## Li6Pb2O7 in P-1, no. 2
r²SCAN results
centroid of the Li-projected phonon DOS: 386 cm⁻¹
centroid of the Pb-projected phonon DOS: 135 cm⁻¹
centroid of the O-projected phonon DOS: 369 cm⁻¹

## La3UO6Cl3 in P6_3/m, no. 176
r²SCAN results
centroid of the La-projected phonon DOS: 120 cm⁻¹
centroid of the U-projected phonon DOS: 158 cm⁻¹
centroid of the O-projected phonon DOS: 382 cm⁻¹
centroid of the Cl-projected phonon DOS: 159 cm⁻¹

## Mn5C2 in C2/c
r²SCAN results
centroid of the Mn-projected phonon DOS: 221 cm⁻¹
centroid of the C-projected phonon DOS: 457 cm⁻¹

## Cd2Ge2AsP3 in C2, no. 5
r²SCAN results
centroid of the Cd-projected phonon DOS: 100 cm⁻¹
centroid of the Ge-projected phonon DOS: 190 cm⁻¹
centroid of the As-projected phonon DOS: 178 cm⁻¹
centroid of the P-projected phonon DOS: 293 cm⁻¹

## MgBeTe2 in Pmn21
r2SCAN+rVV10 results
centroid of the Mg-projected phonon DOS: 239 cm⁻¹
centroid of the Be-projected phonon DOS: 402 cm⁻¹
centroid of the Te-projected phonon DOS: 105 cm⁻¹

## K6CuSi2O8 in P-1, no. 2
r²SCAN results
centroid of the K-projected phonon DOS: 134 cm⁻¹
centroid of the Cu-projected phonon DOS: 215 cm⁻¹
centroid of the Si-projected phonon DOS: 570 cm⁻¹
centroid of the O-projected phonon DOS: 428 cm⁻¹